Simulation summary

Calculations on hole transport in K2ZrGe2O7 [No. 15] with HSE06 + spin-orbit coupling yield a Seebeck coefficient at 900 K (doping 1e+18 per cm³) of 843 μV/K, a Seebeck coefficient at 900 K (doping 1e+19 per cm³) of 645 μV/K, a Seebeck coefficient at 900 K (doping 1e+20 per cm³) of 446 μV/K and a Seebeck coefficient at 900 K (doping 1e+21 per cm³) of 251 μV/K. Calculations on a B vacancy defect paired with N-site O in zinc-blende boron nitride with HSE yield a transition level above valence band (+1/0) of 0.63 eV, a transition level below conduction band (+1/0) of 5.17 eV, a transition level above valence band (0/-1) of 2.22 eV, a transition level below conduction band (0/-1) of 3.57 eV, a transition level above valence band (-1/-2) of 2.90 eV and a transition level below conduction band (-1/-2) of 2.90 eV. Calculations on an O vacancy defect in indium niobate [No. 12] (Wyckoff site 4i, x = 0.13, y = 0, z = 0.99) with HSE yield a transition level above valence band (+2/0) of 2.92 eV, a transition level below conduction band (+2/0) of 2.13 eV, a transition level above valence band (0/-1) of 3.87 eV and a transition level below conduction band (0/-1) of 1.18 eV. Calculations on K vacancy in K6Si2O7 [P21/c] (site 4e at 0.47 0.15 0.09, in the growth that favours it most) with r2SCAN with HSE06 band edges (remark: further charges may be stable) yield a formation energy with Fermi level in mid gap of -0.12 eV. Calculations on ScPtGe [No. 62] with PBEsol + spin-orbit coupling yield a superconducting gap of 0.064 meV, a London penetration depth of 66 nm, a coherence length of 1100 nm, a Sommerfeld coefficient with phonon enhancement of 3.8 mJ/(K² mol of formula units), a states of both spins at Fermi level of 0.38 per eV per atom and a plasma energy of 3.6 eV. Calculations on VIrSi [No. 187] with r²SCAN yield a states at the Fermi level of 0.64 per eV per atom. With r2SCAN+rVV10, we obtain for Co3In2P4 [No. 14] (remark: the magnetic order is undecided) a largest atomic moment of 0.07 μB, a magnetisation of 0.00 T, a size of the spin polarisation at Fermi level of 5 % and a lead of parallel spins over the best other order of 0.0 meV per magnetic atom. Calculations on an In0.8125Al0.1875As0.25P0.75/In0.5625Al0.4375As heterostructure (substrate: InP(001)) with HSE06 + spin-orbit coupling yield an electron barrier from the first layer into the second of 0.009 eV, a hole barrier from the first layer into the second of -0.180 eV, a calculated first layer's gap of 1.464 eV and a calculated second layer's gap of 1.293 eV. With r2SCAN shifted to the HSE06 gap, we obtain for MnGa2TeS3 [P1] an onset of direct absorption at 1 per μm of 2.99 eV, a calculated onset above band gap of 0.06 eV, an onset of direct absorption at 10 per μm of 3.29 eV, a direct absorption at 589 nm of 0.00 per μm and an efficiency of an ideal solar cell 0.5 μm thick by direct absorption of 4.7 %. With r2SCAN+rVV10, we obtain for Tl2MnSnTe4 [I-42m] (remark: may be too low, without LO-TO splitting) a highest phonon frequency of 204 cm-1. With G0W0 with the Bethe-Salpeter equation (from r2SCAN), we obtain for CdZn3(CN2)4 [I-42m] a calculated optical gap by G0W0 and the Bethe-Salpeter equation of 4.19 eV and a calculated binding energy of the exciton that the optical gap counts of 0.51 eV. With r²SCAN, we obtain for LuZn12 [No. 139] a resistivity times mean free path along worst axis of 19.7 ×10⁻¹⁶ Ω m². With r²SCAN, we obtain for Y2ZnGa [No. 123] a nearest neighbours (Y–Ga) of 3.09 Å and a nearest neighbours (Y–Zn) of 3.09 Å. With r2SCAN+rVV10, we obtain for single-layer ZrS3 contacted by In (101) a unrelaxed work of separation of 0.441 J/m², a spacing of 3.169 Å, a work function of the contact of 3.926 eV and a change of vacuum level on adding the sheet of 0.785 eV. With r²SCAN, we obtain for RhPt2Cu [No. 166] a density of 16.41 g/cm³, an energy above competing phases of 34 meV/atom, a cohesive energy of 5.26 eV/atom and a states at Fermi level of 1.19 per eV per atom. With HSE, we obtain for a (001) film of AgSnMnTe3 (about 9 Å thick (on the ordered crystal's own axes)) a density of states within about 0.2 eV of the Fermi level of 0.173 states/eV per atom, a spin polarisation near the Fermi level of 97.44 % and a largest spin moment on one atom of 4.368 μB. Calculations on LiInBr4 [No. 12] with r2SCAN+rVV10 yield a formation energy of -1.25 eV/atom. With r²SCAN, we obtain for RhZn2Ga [No. 194] a reflectance (450 nm) of 47 %, a reflectance (550 nm) of 42 %, a reflectance (633 nm) of 49 % and a reflectance (650 nm) of 51 %. Calculations on Na3PuO4(OH)2 [No. 43] with r2SCAN+U yield a site moments (Pu) of 1.04 μB. Calculations on C5H5CuN3O6 [No. 15] with r2SCAN+rVV10 yield an energy above hull of 372 meV/atom, a cohesive energy of 4.72 eV/atom and a density of 2.16 g/cm³. With r²SCAN, we obtain for shandite-type Co3InSnS2 a mean Bader basin volume (Co) of 11.8 Å³, a mean Bader basin volume (In) of 17.2 Å³, a mean Bader basin volume (Sn) of 18.8 Å³ and a mean Bader basin volume (S) of 18.3 Å³. With r²SCAN, we obtain for Hf3Ru4Zn [No. 123] a permittivity at 633 nm (ε1) of 14 and a permittivity at 633 nm (ε2) of 20. With r2SCAN and r2SCAN+rVV10, we obtain for SrAg2Se2 [No. 164] a highest polar longitudinal frequency of 191 cm-1. With r2SCAN shifted to the HSE06 gap + spin-orbit coupling, we obtain for Bi2MgS4 [No. 166] a calculated onset above band gap of 0.12 eV, an onset of direct absorption at 10 per μm of 2.02 eV, a direct absorption at 589 nm of 12 per μm and an efficiency of an ideal solar cell 0.5 μm thick by direct absorption of 28.8 %. Calculations on BaScHS2 [No. 123] with r²SCAN yield a field gradient Vzz (Ba) of -0.96 ×10²¹ V/m², a field gradient's asymmetry (Ba) of 0.00, a quadrupole coupling size (Ba) of 5.47 MHz, a highest NQR line (Ba) of 2.74 MHz, a field gradient Vzz (Sc) of 1.48 ×10²¹ V/m² and a field gradient's asymmetry (Sc) of 0.00. Calculations on Al5PAs3Sb [R3m] with r2SCAN0 yield a calculated smallest direct gap of 2.464 eV. With r²SCAN, we obtain for LaCoGe [No. 62] a plasma frequency of 1.76 eV, a rms Fermi velocity of 2.27 ×10⁵ m/s, a resistivity times mean free path of 40.3 ×10⁻¹⁶ Ω m², a lowest plasma frequency of 1.58 eV, a highest plasma frequency of 1.92 eV and a resistivity times mean free path along best axis of 33.2 ×10⁻¹⁶ Ω m². Calculations on La5Mo2O12 [No. 1] with r²SCAN yield a mean field temperature of 502 K, a Curie Weiss temperature of -231 K and a magnon bandwidth of 320 meV. With r2SCAN with HSE06 band edges, we obtain for S-site Cl in strontium thiocyanate [No. 15] a transition level above valence band (+1/-1) of 1.55 eV and a transition level below conduction band (+1/-1) of 3.46 eV. With r²SCAN, we obtain for Ca2IrSn2 [No. 12] a calculated band gap with spin-orbit coupling of 0.00 eV. Calculations on Sc3Cu2Ga2 [No. 71] with r²SCAN yield a log moment slope with log volume of -1.70 and a hydrostatic bulk modulus of 89.4 GPa. With r²SCAN, we obtain for Rb2BeH4 [No. 62] an energy above hull of 0.0 meV/atom, a cohesive energy of 2.46 eV/atom and a density of 2.64 g/cm³.